First-principles data

* Ti3Ga/InP(110) Schottky junction: r2SCAN with HSE06 band edges (remark: this method failed its lab check) electron barrier height 0.33 eV, hole barrier height 1.01 eV